crystal  space group  method  remark  result
Hf3ZrCrFeAl6  R3m  r2SCAN meta-GGA  -  unit cell volume (hexagonal axes) 608.8 Å³; number of atoms in the cell 36
Ca2CuAuGa  Cm  PET-OMat-S (machine-learned potential)  -  unit cell volume (10 atoms) 222.9 Å³; volume per atom 22.29 Å³
NaMnCu2F7  C2/c  PBE+U  -  unit cell volume (Z = 4) 574.2 Å³; volume per atom 13.05 Å³
Mg4PbSiO8  F-43m  optB88-vdW  -  unit cell volume (56 atoms) 627.2 Å³
SmErS2Br2  Pmm2  r2SCAN+rVV10  -  unit cell volume 176.2 Å³; number of formula units Z 1; volume per atom 29.37 Å³
RbAu3Ge  R3m  r2SCAN meta-GGA  -  unit cell volume (hexagonal axes, Z = 3) 370.0 Å³
Y3IrC  Cmcm  r2SCAN meta-GGA  -  unit cell volume 424.2 Å³; number of atoms in the cell 20; volume per atom 21.21 Å³
SrCaLi2HfSe5  Cm  DFT (PBEsol)  -  unit cell volume (Z = 2) 455.2 Å³; volume per atom 22.76 Å³
Ba2HgS5  Pnma  vdW-DF3-opt2  -  unit cell volume 866.6 Å³; number of formula units Z 4
TaNO  I41md  SevenNet-l3i5 (machine-learned potential)  -  unit cell volume 160.0 Å³; number of atoms in the cell 12
Hf6CCl12  R-3  r2SCAN meta-GGA  -  unit cell volume (hexagonal axes, 57 atoms) 1286 Å³
cubic scandium(III) nitride  -  DFT-LDA  -  unit cell volume (Z = 4) 87.19 Å³
Y3FeIn5  P-62m  DFT (PBEsol)  not the ground state  unit cell volume 206.7 Å³; number of atoms in the cell 9
La2YNi  Pnma  r2SCAN meta-GGA  -  unit cell volume 470.9 Å³; number of atoms in the cell 16; volume per atom 29.43 Å³
Ni2AlZr2N5  Pm  r2SCAN meta-GGA  -  unit cell volume (80 atoms) 1082 Å³
LaCrN2  P4/nmm  DFT (PBE)  -  unit cell volume 108.2 Å³; number of formula units Z 2